Within DFT (r2SCAN), PdAg3H (P4/mmm) is found to have a r.m.s. velocity on the Fermi surface of 10.48 10⁵ m/s, an intraband plasma frequency for a-axis polarisation of 6.03 eV, a Drude plasma frequency for E ∥ b of 6.03 eV and an ωp,c of 4.28 eV.
Within r²SCAN + spin-orbit coupling, Li2TlI2Br (P-4m2) is found to have an energy separation of the spin-split valence bands of 130 meV, a CB split-off energy of 0.91 eV, a SOC-induced conduction-band spin splitting of 11 meV and a spin-splitting parameter α of the conduction band of 0.24 eV Å.
Co3Ni3Rh2 (Pmmn) was studied in DFT (r2SCAN), where its net magnetic moment μ equals 1.26 μB/atom.
Ag3Bi3TiS8 (R-3m) was studied in r²SCAN + spin-orbit coupling, where its energy separation of the spin-split valence bands equals 0.00 meV, its k-linear spin-splitting coefficient of the valence band equals 0.00 eV Å, its SOC-induced conduction-band spin splitting equals 0.00 meV and its spin-splitting parameter α of the conduction band equals 0.00 eV Å.
Within r²SCAN+rVV10, Fm-3m Co2MnSi(111) on C2/m MnPS3(001) is found to have a shortest interfacial contact distance of 2.09 Å and an interface dipole potential of -1.07 eV.
LuCu3In2O6 (C2/m) was studied in r²SCAN+U, where its incompressibility equals 136 GPa.
Within DFT (r2SCAN), BaCa5Zn6 (Cmmm) is found to have a L* of 81, a CIE 1976 a* coordinate of -2, a CIE 1976 b* coordinate of 0.00 and a C*ab of 2.
Mg2In9Sn (P4/mmm) was studied in DFT (r2SCAN), where its In-5s N(EF) per eV per In atom equals 0.12, its In-5p N(EF) per eV per In atom equals 0.28, its Sn-5s N(EF) per eV per Sn atom equals 0.080 and its Sn-5p N(EF) per eV per Sn atom equals 0.35.
Si on Ga's site in CuGaTeSe (Cc) was studied in r²SCAN+rVV10 with HSE06 band edges (remark: further charges may be stable), where its ZPL energy for hole capture by the -1 charge state equals 1.15 eV, its dFC (hole capture, initial charge state -1) equals 0.50 eV, its emission peak energy for radiative hole capture in charge state -1 equals 0.65 eV and its photoluminescence linewidth at 300 K for recombination of a valence-band hole with the defect in charge state -1 equals 0.38 eV.
ordered Hf0.75Ti0.25S2 (R-3m) was studied in rev-vdW-DF2, where its V/N equals 21.8 Å3/atom.
La5Ru3Al2 (I213) was studied in DFT (r2SCAN) (remark: without LO-TO splitting), where its highest phonon wavenumber at q = 0 (without LO–TO splitting) equals 273 cm^-1.
MgYZn2Al (I-4m2) (in the unit cell of MgYZn2In) was studied in DFT (PBEsol), where its lowest optical phonon frequency at Γ (imaginary shown as negative) equals 95.32 cm^-1.
CrP4 (C2/c) was studied in r²SCAN0, where its calculated VBM–CBM gap equals 1.65 eV.
LuFe4B (P6/mmm) was studied in r²SCAN with spin-orbit coupling in second variation, where its orbital contribution μL to the moment of the most magnetic atom in r²SCAN equals 0.039 Bohr magnetons.
Within DFT (r2SCAN), SrBi2O6 (P-31m) is found to have a phonon cut-off frequency ν_max of 594 cm^-1, a maximum longitudinal phonon frequency at the Gamma point of 583 cm^-1, an average phonon frequency ⟨ω⟩ of 314 cm^-1, a Debye temp. (from avg. phonon frequency) of 602 K, a largest gap in the phonon spectrum of 80 cm^-1 and an E_ZPE of 58.4 meV/atom.
Within DFT (r2SCAN), kyanite (Al2SiO5) (P-1) is found to have a band gap pressure coefficient of 52.7 meV/GPa, a calculated V(dE_g/dV) of -10.1 eV, a calculated logarithmic volume derivative of the minimum direct bandgap of -10.8 eV and a bulk modulus under hydrostatic loading of 191 GPa. Experimentally, it has a bulk modulus of 184 GPa (kyanite, 300 K).